Compound & Space group & Case & Functional & Remark & Result \\
\hline
amorphous Hf50Zr29Y21 oxide & - & - & r²SCAN+rVV10 & a learned potential made the glass & Cahill-Pohl lower limit to the thermal conductivity at room temperature 0.95 W/mK; Cahill minimum lattice thermal conductivity κ_min at high temperature 1.1 W/mK; longitudinal sound velocity 5.17 km s⁻¹; S-wave velocity 2.69 km s⁻¹ \\
K2Cu5Te5 & Cmcm & - & r²SCAN+rVV10 & - & Fermi-level DOS projected onto Cu 3d orbitals (per eV per Cu atom) 0.12; Fermi-level DOS projected onto Te 5s orbitals (per eV per Te atom) 0.004; Fermi-level DOS projected onto Te 5p orbitals (per eV per Te atom) 0.30 \\
trigonal SrIr2P2(0001) & P3221, #154 & terminated by Ir over P & r²SCAN & - & work function Φ 4.15 eV \\
triclinic Cs2BaPu3O12 & P-1, #2 & - & r²SCAN+U & - & principal EFG component V_zz at the Cs site 6.57 ×10²¹ V/m²; asymmetry parameter of the electric field gradient at Cs 0.99; absolute value of the nuclear quadrupole coupling constant of cesium 0.545 MHz; highest nuclear quadrupole resonance frequency of cesium 0.104 MHz; principal EFG component V_zz at the Ba site 9.34 ×10²¹ V/m²; asymmetry parameter of the electric field gradient at Ba 0.64 \\
monoclinic CsRbSiTeSeS & C2/m, #12 & - & r²SCAN+rVV10 & - & energy above the convex hull 4 meV/atom; E_coh 3.56 eV/atom; mass density 3.75 g/cc; formation enthalpy with spin-orbit coupling -1.109 eV/atom \\
tetragonal Pd2InHf & P4/mmm, #123 & - & HISS & - & lowest optical-branch frequency at the BZ center (negative for an imaginary mode) 85.79 cm^-1 \\
Ba3Ho2WO9 & P-3m1 & - & HSE06 & 4f levels left out & calculated band gap 3.87 eV \\
orthorhombic WMnRhIr & Pmmm, #47 & - & r²SCAN & - & C_abs/V of a small sphere in water (400–700 nm) 7.0 μm²/μm³; C_abs/V of a small sphere in water (700–1350 nm) 3.6 μm²/μm³ \\
tetragonal nickel monoboride & I41/amd, #141 & - & r²SCAN & - & D(E) averaged from about 0.2 eV below to about 0.2 eV above E_F 0.552 states/eV per atom \\
orthorhombic Sc4InS2 & Cmcm, #63 & - & r²SCAN & - & electron-phonon coupling strength 0.37; partial λ of the lowest three phonon branches relative to λ_tot 19 %; superconducting critical temperature T_c 0.17 K; anisotropic T_c 0.19 K; critical temperature T_c estimated with McMillan's equation 0.20 K; superconducting transition temperature from the Allen–Dynes formula 0.20 K \\
orthorhombic PtSnSe & Pca21, #29 & Sn vacancy, at the chemical potential limit most favorable to the defect & r²SCAN with HSE06 band edges & - & E_form at the VBM (q = +2) 1.05 eV; E_form at the VBM (q = +1) 1.54 eV; E_form at the VBM (q = 0) 2.18 eV \\
HfRh3 on top of 3C-SiC(110) & - & - & r²SCAN with HSE06 band edges & this method failed its lab check & electron injection barrier 0.82 eV; hole injection barrier 1.40 eV \\